Computed values

Formula & Symmetry & Method & Phonon energy below which half of the resistivity at 77 K lies [meV] \\
\hline
Ca$_{2}$CuPt$_{3}$Si$_{4}$ & No. 115 & r2SCAN meta-GGA & 7.9 \\
tetragonal C$_{2}$La & No. 139 & r2SCAN meta-GGA & 12 \\
Bi$_{2}$Pd$_{3}$S$_{2}$ & No. 199 & r2SCAN meta-GGA & 6.3 \\
BaNiSn$_{3}$ & No. 107 & PBEsol + SOC & 11 \\
Mg$_{2}$Tl & No. 189 & PBEsol + SOC & 5.6 \\
W2NiB2 & Immm & PBEsol + SOC & 19 \\
Ni$_{4}$Sc$_{3}$Si$_{4}$ & No. 71 & r2SCAN meta-GGA & 20 \\
α-Si$_{3}$Ta$_{5}$ & - & r2SCAN meta-GGA & 14 \\
1T-RhTe2 & P-3m1 & PBEsol + SOC & 8.9 \\
CMoTa & No. 129 & PBEsol + SOC & 14 \\
AuBa$_{4}$RhZn$_{2}$ & No. 187 & PBEsol + SOC & 7.5 \\
B$_{6}$Ni$_{12}$Y & No. 166 & r2SCAN meta-GGA & 18 \\